At the r2SCAN+U with the gap of HSE06, with independent particles level, MnO5V2 in Cmcm, orthorhombic (gap: HSE06, wavelength: 193, period: 100, width: 30, height: 200) shows a n_film(193 nm) of 2.24 and an optical constant k of the film at 193 nm of 1.02.
According to r2SCAN with the gap of G0W0@r2SCAN, with independent particles, La6Al11TaO28 in C2 (gap: G0W0, wavelength: 193, period: 100, width: 30, height: 150) has a n_film(193 nm) of 1.99 and an optical constant k of the film at 193 nm of 0.00.